- monoclinic Ga$_{2}$In$_{2}$SSe$_{2}$Te (#8): rVV10 enthalpy of formation -0.47 eV per atom
- monoclinic Sb$_{5}$Y$_{6}$ (#12): r²SCAN enthalpy of formation -1.20 eV per atom
- orthorhombic Bi$_{2}$GeO$_{5}$ (#36): r²SCAN high-frequency dielectric constant ε$_{∞}$ (r2SCAN) 4.83
- rhombohedral FeIn$_{2}$O$_{6}$Sc (#146), at 600 K: r²SCAN+U frequency ω at which the normalized cumulative κ$_{L}$ of 100 nm grains reaches 50% 84 1/cm, frequency ω at which the normalized cumulative κ$_{L}$ of 100 nm grains reaches 90% 224 1/cm
- tetragonal InSiTa (#129): r²SCAN calculated band-gap energy 0.00 eV
- orthorhombic B$_{2}$Ni$_{2}$Sr (#63): r²SCAN plasma energy ħω_p 2.21 eV, rms Fermi velocity ⟨v_F²⟩^(1/2) 2.91 ×10⁵ m/s, interconnect figure of merit ρλ 31.3 ×10⁻¹⁶ Ω m², lowest Drude plasma frequency 0.93 eV, ω$_{p}$,max 2.82 eV, electrical resistivity times electron mean free path (ρ·λ) for transport along the best axis 20.1 ×10⁻¹⁶ Ω m²
- Tl2Mg12Zn12Te13Se13 (P1): HSEsol enthalpy of formation -0.90 eV per atom
- trigonal ordered Ga$_{0.25}$Al$_{0.75}$As (#156), on the lattice of InAl3As4: GGA-PBEsol lowest optical phonon frequency at Γ (imaginary shown as negative) 53.58 1/cm
- monoclinic Au$_{2}$PdZn$_{6}$ (#12): r²SCAN atomic volume 14.7 Å³/atom
- LiIrTeO6 (P-31c): r²SCAN atomic volume 11.7 Å³/atom
- rhombohedral ordered YTe$_{0.5}$S$_{0.5}$ (#166): HSE bulk modulus B 79 GPa
- cubic Cu(100) covered by cubic PrMg(100): r²SCAN+rVV10 work of separation 2.33 J/m^2, shortest nearest-neighbor distance across the interface 2.78 angstrom, contact potential difference -1.99 eV